orthorhombic TiIrZn (Cmcm, #63) was studied in DFT-r2SCAN, where its N(E_F) equals 0.38 per eV per atom.
SrAg2Au (Cmcm) was studied in DFT-r2SCAN, where its N(E_F) equals 0.31 per eV per atom.
Within DFT-r2SCAN, SrCa2Mg9 (R-3m) is found to have a N(E_F) of 0.61 per eV per atom.
tetragonal Pd₅ZnSi (P4/mmm, #123) was studied in DFT-r2SCAN, where its N(E_F) equals 0.36 per eV per atom.
Within DFT-r2SCAN, tetragonal HfCrGa₅ (P4/mmm, #123) is found to have a N(E_F) of 0.31 per eV per atom.
Within DFT-r2SCAN, orthorhombic Sc₄NiC₂ (Cmcm, #63) is found to have a N(E_F) of 0.55 per eV per atom.
Within DFT-r2SCAN, orthorhombic La₃Cu₂Zn₉ (Immm, #71) is found to have a N(E_F) of 0.53 per eV per atom.
Within DFT-r2SCAN, monoclinic Sc₃MgN (C2/m, #12) is found to have a N(E_F) of 0.53 per eV per atom.
tetragonal CaYMg₂ (P4/mmm, #123) was studied in DFT-r2SCAN, where its N(E_F) equals 0.69 per eV per atom.
Within DFT-r2SCAN, monoclinic LaMgPt (P2₁/m, #11) is found to have a N(E_F) of 0.68 per eV per atom.
Within DFT-r2SCAN, monoclinic TiPd₂Au₆ (C2/m, #12) is found to have a N(E_F) of 0.42 per eV per atom.
monoclinic NaFe₂I₈ (C2/m, #12) was studied in r2SCAN+U+rVV10, where its N(E_F) equals 0.32 per eV per atom.
Within DFT-r2SCAN, CuAg3Au4 (I4/mmm) is found to have a N(E_F) of 0.26 per eV per atom.
Within DFT-r2SCAN, orthorhombic Ca₂IrGe₃ (Fmmm, #69) is found to have a N(E_F) of 0.54 per eV per atom.
Within DFT-r2SCAN, hexagonal Cr₄AuGaC₂ (P6̄m2, #187) is found to have a N(E_F) of 0.42 per eV per atom.
Y2PdCu4Ga3 (P-4m2) was studied in DFT-r2SCAN, where its N(E_F) equals 0.54 per eV per atom.